First-principles data

Hf2TiC3 (Pnma) by HSE06 → calculated band gap 0.00 eV
CaNiH3BP2O10 (C2/c, #15) by r2SCAN+U (remark: has imaginary modes) → most imaginary phonon frequency -548 cm-1, highest phonon frequency 3693 cm-1, highest longitudinal phonon frequency at gamma 3693 cm-1